First-principles data

Crystal  Space group  Case  Theory  Remark  Work function [eV]
(012)-oriented Y₂GaSn surface  P2₁/m  -  r²SCAN  -  3.81
(101̄1)-oriented Y₂Fe₁₂Co₅ surface  R3̄m  -  r²SCAN  -  3.81
(001)-oriented Tb₂Ni₂In surface  Cmmm  terminated by 2 Tb, with Ni₂In beneath  r²SCAN  -  3.13
(0001)-oriented Zr₅C₄N surface  R3̄m  terminated by a half layer of N, with Zr beneath  r²SCAN  -  4.71
(100)-oriented Hf₆C₃N₂O surface  C2/m  slab thickness = 20.5 Å  r²SCAN  -  2.36
(100)-oriented LaRu₂Si₂N surface  I4/mmm  slab thickness = 8.1 Å  HSE06  -  4.33
(110)-oriented Au₈Ag₃Ga₂ surface  Cmmm  slab thickness = 20.9 Å  BEEF-vdW  -  4.83
(111̄)-oriented Zr₈O₃N surface  P2/m  -  r²SCAN  -  3.30
(101̄1)-oriented LaMg₂Ni₉ surface  R3̄m  La-terminated, with Ni beneath  r²SCAN  -  2.71
(101̄1)-oriented La₂PtAl₆Si₄ surface  R3̄m  La-terminated, with Al beneath  r²SCAN  -  3.36
(0001)-oriented BiScRuO₆ surface  P3̄1c  terminated by a half layer of Bi, with 3 O beneath  r²SCAN  -  5.10
Ba3Ag4Sn2  C2/m  (010) surface, 4.8 Å film  r²SCAN  -  2.68
(101)-oriented Sc₃RuC₄ surface  Immm  -  r²SCAN  -  2.82
(113)-oriented Pd₆Ag₃Ge surface  P2₁/m  -  r²SCAN  -  4.76
(0001)-oriented VGe₂ surface  P6₂22  -  r²SCAN  -  4.31
(130)-oriented YCu₄Si₂ surface  Cmmm  -  r²SCAN  -  4.06
V7W2Mo2  C2/m  (100) surface, 10.8 Å film  HSE06  -  3.42
Ba13Bi11O36  P-1  (212) surface, ending in Ba4O3 (out of Ba12O10) over O  r²SCAN  -  3.84
(111)-oriented β-WB surface  -  -  r²SCAN+rVV10  -  4.86
(110)-oriented WPd₂Ag surface  P4/mmm  slab thickness = 3.9 Å  HSE06  -  4.57
(101)-oriented TiAu₄ surface  I4/m  terminated by a half layer of Au, with Au and Au beneath  r²SCAN  -  4.77
AlB₂  -  (101̄1)-oriented slab, film thickness ~10 Å  r²SCAN  doubtful  4.28
(100)-oriented Pd₃In₂As surface  Cmc2₁  slab thickness = 5.8 Å  PBEsol  doubtful: the cells may differ in a second way, such as a distortion that only some of them made, so their differences needn't come from the stated change  4.45
ordered SrMg₀.₅Zn₀.₅  -  (110)-oriented slab, ca. 8 Å thick, outermost magnesium exchanged for gallium  LDA  -  2.13
(100)-oriented Y₆Pt₁₃Ga₄ surface  Im3̄m  terminated by 4 Pt, with Y beneath  r²SCAN  -  4.17
(022̄1)-oriented Ta₂V₃Mn surface  R3̄m  spin-unpolarized  r²SCAN  -  4.39
(100)-oriented MgIn surface  I4₁/a  -  r²SCAN  -  3.90
(101̄0)-oriented Ti₃AsSe₃ surface  P6₃/m  slab thickness = 8.5 Å  PBEsol  -  4.38
(011)-oriented LaCo₅ surface  Imma  terminated by a half layer of Co, with La beneath  r²SCAN  -  2.62
(101)-oriented Y₃Ge₅ surface  Fdd2  terminated by a half layer of Ge, with Ge and Ge beneath  r²SCAN  -  3.90
(101̄1)-oriented Sr₅Bi₃ surface  P6₃/mcm  terminated by a half layer of Sr, with Bi beneath  r²SCAN+rVV10  -  2.98
(001)-oriented FePt₂ surface  Cmcm  FePt₂-terminated, with FePt₂ beneath  r²SCAN  -  5.06